First-principles data

| crystal | symmetry | case | method | remark | result |
|---|---|---|---|---|---|
| WFeSi | No. 216 | temperature: 300 K | r²SCAN | - | frequency below which phonons contribute 50% of κL in 100 nm grains 122 cm^-1; frequency below which phonons contribute 90% of κL in 100 nm grains 331 cm^-1 |
| La2BiCuS5 | No. 62 | - | r2SCAN with spin–orbit coupling | The undoped crystal's own electrons and holes change the coefficient by 10 μV/K or more up to 10¹⁸ per cm³ at 900 K, and the second set's often at heavier doping and lower temperature too. Those values hang on the gap, and on giving electrons and holes the same relaxation time. r2SCAN usually makes a gap too narrow. HSE06 gives these bands a gap of 1.56 eV | intrinsic Saa(600 K) -67 μV K⁻¹; intrinsic Saa(900 K) -20 μV K⁻¹; Seebeck coefficient Sb of the undoped material at 600 K -589 μV K⁻¹; Seebeck coefficient Sb of the undoped material at 900 K -434 μV K⁻¹; c-axis Seebeck coefficient αc (undoped, T = 600 K) -164 μV K⁻¹; c-axis Seebeck coefficient αc (undoped, T = 900 K) -188 μV K⁻¹ |
| SrYAuS3 | P21/m | - | r2SCAN with spin–orbit coupling | - | spin splitting of the valence band 0.00 meV; linear spin-splitting coefficient for holes 0.00 eV Å; energy separation of the spin-split conduction bands 0.00 meV; coefficient α of the linear-in-k spin splitting in the conduction band 0.00 eV Å |
| BaSn2O3 | No. 74 | - | r²SCAN | - | G-modulus 8.7 GPa; Young's modulus E 24.3 GPa; Poisson ratio 0.39; ρ 5.44 g/cm3; K 30.9 GPa; universal elastic anisotropy (AU) 8.6 |
| body-centered tetragonal In(101) grown on hexagonal Zr(0001), coincidence cell 3 | - | - | r2SCAN+rVV10 | - | work of separation per unit area 2.83 J/m²; shortest film–substrate distance 3.10 angstrom; contact potential -0.350 eV |
| LaZnGa2Al4 | No. 123 | - | r²SCAN | - | e-ph resistivity at 300 K (I ∥ ab) 15.12 μΩ cm; ρph(300 K) along c 39.94 μΩ cm; e-ph coupling constant 0.348; electronic mean free path at T = 300 K 10.85 nm |
| Cu2MnCr3Se8 | R-3m | - | r²SCAN | - | magnetic moment 0.80 μ_B/atom |
| SrNb2O4 | No. 57 | - | Boltzmann equation in r2SCAN | - | Wigner coherence term as a fraction of the total lattice thermal conductivity at 300 K (r2SCAN, Boltzmann transport) 1.49 %; ratio of maximum to minimum directional lattice thermal conductivity at 300 K from the Boltzmann transport equation with the r2SCAN functional 3.30; lattice thermal conductivity along the least conductive direction at 300 K (BTE, r2SCAN) 8.79 W/(m K); average phonon linewidth-to-frequency ratio at 300 K from the Boltzmann transport equation with r2SCAN 0.48 %; avg. lattice thermal conductivity (LTC) at 300 K with the r2SCAN meta-GGA 21.04 W/(m K) |
| P63/mmc Ta2GaC(0001) on Cmc21 Bi2SiO5(110) | - | - | r2SCAN+rVV10 | this method failed a lab check: work of separation | work of separation per unit area 3.32 J/m² |
| rhombohedral NaTmS2(10-14) grown on chalcopyrite CuBS2(110) | - | - | r2SCAN+rVV10 | - | work of separation per unit area 0.36 J/m²; shortest film–substrate distance 2.29 angstrom; interface dipole -0.25 eV |
| Pm-3m HoTl(111) on P212121 Ag2GeO3(010) | - | - | r2SCAN+rVV10 with HSE06 band edges | this method failed a lab check: a barrier's change between two metals on one substrate; 4f levels left out | electron Schottky barrier -0.32 eV; hole Schottky barrier 1.56 eV |
| Ba2CdUS6 | No. 12 | - | r2SCAN+rVV10 | - | n(Ba 5p) per atom summed over filled states 6.0; centroid of the occupied Ba 5p PDOS (E_VBM = 0) -12.20 eV; n(Cd 4d) per atom summed over filled states 10; centroid of the occupied Cd 4d PDOS (E_VBM = 0) -7.77 eV; n(U 6d) per atom summed over filled states 3.0; n(U 5f) per atom summed over filled states 2.8 |
| C4H10O | No. 1 | at a pressure of 6 GPa | DD-PBE0 | - | calculated lowest direct bandgap 10.08 eV |
| B6Sb | No. 166 | - | HSE06@PBE | - | calculated band gap 2.85 eV |
| MgTiIrPt | No. 119 | - | r²SCAN | - | electric field gradient Vzz at Mg -0.11 ×10²¹ V/m²; Mg-site field-gradient asymmetry parameter 0.00; modulus of the magnesium nuclear quadrupole coupling e²Qq/h 0.515 MHz; highest-frequency Mg NQR line 0.154 MHz; electric field gradient Vzz at Ti -0.59 ×10²¹ V/m²; Ti-site field-gradient asymmetry parameter 0.00 |
| BiSbO3 | Pna21 | - | r²SCAN | without LO-TO splitting | top zone-centre optical mode 668 cm^-1 |
| Rb2SeI2Br4 | No. 87 | - | r2SCAN+rVV10 | - | energy above the ground-state hull 21 meV per atom; cohesive energy Ec 2.42 eV/atom; ρ 4.35 g/cm3; SOC-corrected formation energy -0.953 eV/atom |
| NaHgAuSe2 | Pccm | - | r2SCAN+rVV10 | - | DOS effective mass md* of the conduction band 0.39 m_0; NC (300 K) 6.1e+18 per cm³; energy of the next conduction band above the lowest one 0.23 eV; valence-band hole effective mass 0.78 m_0; hole DOS effective mass 1.8 m_0; Nv at 300 K 6.1e+19 per cm³ |
| Rb2SeCl4 | P4/mmm | (221) surface | r²SCAN | - | surface energy per unit area 0.18 J/m² |
| MgMnSe2 | No. 166 | - | HSE06 | - | calculated band gap 2.39 eV |
| stannite Cu2CoGeSe4 | - | - | r²SCAN | - | n(Cu 3d) per atom summed over filled states 9.7; centroid of the occupied Cu 3d PDOS (E_VBM = 0) -2.08 eV; n(Co 3d) per atom summed over filled states 7.5; centroid of the occupied Co 3d PDOS (E_VBM = 0) -2.80 eV; n(Ge 4s) per atom summed over filled states 1.4; centroid of the occupied Ge 4s PDOS (E_VBM = 0) -9.89 eV |
| C15 CaIr2 | No. 227 | - | r²SCAN | - | real part of the relative permittivity at 633 nm -17; imaginary permittivity ε″ at 633 nm 38 |
| Ag6MgF8 | R-3 | electrons | r2SCAN with spin–orbit coupling | The undoped crystal's own electrons and holes change the coefficient by 10 μV/K or more up to 10¹⁸ per cm³ at 900 K, and the second set's often at heavier doping and lower temperature too. Those values hang on the gap, and on giving electrons and holes the same relaxation time. r2SCAN usually makes a gap too narrow. HSE06 gives these bands a gap of 2.28 eV | peak thermoelectric power factor per relaxation time at 300 K 3.0 ×10¹⁰ W/(m K² s); peak thermoelectric power factor per relaxation time at 600 K 8.4 ×10¹⁰ W/(m K² s); peak thermoelectric power factor per relaxation time at 900 K 15 ×10¹⁰ W/(m K² s) |
| TaNb2Te4S2 | No. 156 | - | r2SCAN+rVV10 | - | magnetisation μ0M 0.033 T; spin polarization at the Fermi level -38 % |